Computed values

Calculations on MoAl in R-3m with PET-MAD-S 1.6 (machine-learned potential) yield a cell volume (hexagonal axes) of 90.69 Å³, a number of formula units Z of 3 and a volume per atom of 15.12 Å³. Calculations on ZnSiSb2 in I-42d with DFT-r2SCAN yield a cell volume of 439.4 Å³ and a number of atoms in the cell of 16. With DFT-r2SCAN, we obtain for Na8InGa17(N3)8N18 in Pm a cell volume (68 atoms) of 833.0 Å³. Calculations on Pt5CuAl4 in P4/mmm with DFT-r2SCAN yield a cell volume (10 atoms) of 141.8 Å³. Calculations on cotunnite-type calcium hydride in Pnma with PET-OMAD-S (machine-learned potential) yield a cell volume of 136.6 Å³ and a number of atoms in the cell of 12. Calculations on CaCdW2O8 in I-4 with r2SCAN+rVV10 yield a cell volume of 300.2 Å³ and a number of formula units Z of 2. With ωB97X, we obtain for Rb2NaIrF6 in Fm-3m a cell volume of 630.2 Å³, a number of atoms in the cell of 40 and a volume per atom of 15.76 Å³. With r2SCAN+rVV10, we obtain for Tl2Y2HfSe6 in C2/m a cell volume (22 atoms) of 646.8 Å³ and a volume per atom of 29.40 Å³. With EAM (force field), we obtain for Ti2TaMoCo8 in P3m1 a cell volume (Z = 1) of 156.4 Å³ and a volume per atom of 13.03 Å³. Calculations on Cu3In2Sb4 in P-42m with r2SCAN+rVV10 yield a cell volume (9 atoms) of 236.2 Å³. Calculations on ScFeCo2 in R-3m with DFT-r2SCAN yield a cell volume (hexagonal axes, Z = 9) of 489.2 Å³ and a volume per atom of 13.59 Å³. With SevenNet-l3i5 (machine-learned potential), we obtain for ordered GdSe0.5S0.5 in R-3m a cell volume (hexagonal axes, 12 atoms) of 281.7 Å³. With WC, we obtain for HfPdGa in P-6m2 a cell volume (Z = 1) of 50.03 Å³. Calculations on wurtzite-derived Mg2PN3 with PET-OMat-S+D3(BJ) (machine-learned potential) yield a cell volume (Z = 4) of 257.3 Å³ and a volume per atom of 10.72 Å³. With r2SCAN-L, we obtain for Hf2Al in P6_3/mmc a cell volume of 117.9 Å³ and a number of formula units Z of 2. With PET-MAD-S 1.6 (machine-learned potential), we obtain for CaMg2Bi2 in P-3m1 a cell volume (5 atoms) of 152.2 Å³ and a volume per atom of 30.43 Å³.